Crystal & Space group & Case & Theory & Result \\
\hline
Sr$_{2}$CuF$_{6}$ & Cmce & T/K = 300 & r2SCAN & lattice thermal conductivity within one 100 nm grain (a) 1.8 W/(m K); lattice thermal conductivity within one 100 nm grain (b) 2.1 W/(m K); lattice thermal conductivity within one 100 nm grain (c) 2.0 W/(m K) \\
Mn$_{6}$Ga$_{2}$N & P4/mmm & - & r2SCAN & net moment 0.8 μB/atom \\